According to vdW-DF-cx, HfSnS2Se2 (P3m1, trigonal) (remark: doubtful: it includes the strain energy of another functional's geometry) has a formation enthalpy of -1.03 eV/atom.